Within DFT (r2SCAN), amorphous W76Zr24 alloy (at.%) (remark: a learned potential made the glass; some cells are partly ordered; not converged) is found to have a Seebeck coefficient α (T = 300 K) of 1.0 uV/K.

Within DFT (r2SCAN), amorphous Mo72Ti16Y12 alloy (at.%) (remark: a learned potential made the glass; some cells are partly ordered; not converged) is found to have a Seebeck coefficient α (T = 300 K) of 0.1 uV/K.

Within DFT (r2SCAN), amorphous W64Mo36 alloy (at.%) (remark: a learned potential made the glass; some cells are partly ordered; not converged) is found to have a Seebeck coefficient α (T = 300 K) of -1.3 uV/K.